Within PET-MAD, the (11-21) surface of LuAgGe in P-62m is found to have a transition-state energy for splitting NH3 by a learned potential, which relaxed the structures of -0.34 eV, an adsorption energy of whole NH3 by a learned potential, which relaxed the structures of -1.31 eV and an energy of NH3's fragments side by side by a learned potential, which relaxed the structures of -2.62 eV.